{"compound": "IrAsSe", "space_group": "#61", "system": "193Ir Mössbauer spectrum", "method": "DFT-r2SCAN", "chemical isomer shift of Ir relative to iridium metal [mm/s]": -0.39}
{"compound": "IrCuGa", "space_group": "P-6m2", "system": "193Ir Mössbauer spectrum", "method": "DFT-r2SCAN", "chemical isomer shift of Ir relative to iridium metal [mm/s]": -0.96}
{"compound": "IrInGa", "space_group": "#62", "system": "193Ir Mössbauer spectrum", "method": "DFT-r2SCAN", "chemical isomer shift of Ir relative to iridium metal [mm/s]": -0.15}
{"compound": "Ir2FeAl", "space_group": "P4/mmm", "system": "193Ir Mössbauer spectrum", "method": "DFT-r2SCAN", "chemical isomer shift of Ir relative to iridium metal [mm/s]": -0.29}
{"compound": "SmIr3B2", "space_group": "#191", "system": "193Ir Mössbauer spectrum", "method": "DFT-r2SCAN", "chemical isomer shift of Ir relative to iridium metal [mm/s]": 0.01}
{"compound": "Na4Rh3IrS8", "space_group": "#166", "system": "193Ir Mössbauer spectrum", "method": "DFT-r2SCAN", "chemical isomer shift of Ir relative to iridium metal [mm/s]": -0.84}
{"compound": "IrNb3(PO4)6", "space_group": "#146", "system": "193Ir Mössbauer spectrum", "method": "DFT-r2SCAN", "chemical isomer shift of Ir relative to iridium metal [mm/s]": -2.70}
{"compound": "TaFeRuIr", "space_group": "#47", "system": "193Ir Mössbauer spectrum", "method": "DFT-r2SCAN", "chemical isomer shift of Ir relative to iridium metal [mm/s]": 1.09}
{"compound": "Sr2La6Cu3IrO16", "space_group": "C2/m", "system": "193Ir Mössbauer spectrum", "method": "DFT-r2SCAN", "chemical isomer shift of Ir relative to iridium metal [mm/s]": -0.99}